Calculations on p-type carriers in CdIn2SiAs4 in I-42m with HSE06 + spin-orbit coupling yield a maximum S²σ/τ at 300 K of 8.4 ×10¹⁰ W/(m K² s), a maximum S²σ/τ at 600 K of 30 ×10¹⁰ W/(m K² s) and a maximum S²σ/τ at 900 K of 53 ×10¹⁰ W/(m K² s).
With r²SCAN, we obtain for Ba2PtSiO6 in P2_12_12_1 a cell volume per atom of 15.0 A^3/atom.
Calculations on an ordered Sc0.125Al0.875N(001) slab in Cm (terminated by ScAlN2 over Al2N2, from the bulk band edges) with r²SCAN yield an E_vac − E_CBM of 0.00 eV.
Calculations on a BiPdSe(100) slab in P2_13 (terminated by BiSe over Pd) with r²SCAN yield a mean tensile surface stress (τ11 + τ22)/2 of 1.2 N/m.
Calculations on a Hf2ZrN4(001) slab in Cmcm (terminated by half a plane of ZrN over N) with r²SCAN yield a surface energy γ of 1.63 J/m².
Calculations on Rb2NaSbSeS3 in Cm with r2SCAN+rVV10 yield an εs of 7.0.
Calculations on the point defect Nd_Zn in Zn4P6N12S in I-43m with HSE06 (remark: 4f levels left out) yield a (2-/3-) triple acceptor level above the valence band of 5.52 eV and a (2-/3-) triple acceptor level below the conduction band of 0.31 eV.
Calculations on p-type carriers in CdIn2GeAs4 in I-42m with HSE06 + spin-orbit coupling yield a thermopower at 300 K for a doping level of 1e+18 cm⁻³ of 388 μV/K, a thermopower at 300 K for a doping level of 1e+19 cm⁻³ of 217 μV/K, a thermopower at 300 K for a doping level of 1e+20 cm⁻³ of 96 μV/K and a thermopower at 300 K for a doping level of 1e+21 cm⁻³ of 38 μV/K.
With PBE0, we obtain for La on Zr's site next to N on O's site in monoclinic ZrO2 in P21/c (remark: the host may rearrange around La_Zr–N_O(+4)) an E_bind (La_Zr (q = -1) + N_O (q = +5) ⇌ (La_Zr–N_O) (q = +4), isolated defects minus complex) of 1.36 eV.
Calculations on C12H22O4Pb in P-1 with r2SCAN+rVV10 yield a valence-band density-of-states effective mass of 5.6 m_0, a valence band effective density of states Nv at 300 K of 3.3e+20 cm^-3 and an energy spacing of the two uppermost valence bands of 0.05 eV.
With HSE06, we obtain for AgPb2Br5 in C2/c a computed Eg of 3.01 eV.
Calculations on the (0001) surface of Sc8Se in P-62m (ending in 5 Sc over Sc3Se and, on the other side, ending in Sc3Se over 5 Sc) with r²SCAN yield a mean surface energy γ of 1.47 J/m² and an isotropic part of the mean tensile surface stress of 1.4 N/m.